Simulation summary

Within DFT (r2SCAN), monoclinic Zr6Cr7 [C2/m] is found to have a maximum spin moment within an atomic sphere of 2.91 Bohr magnetons.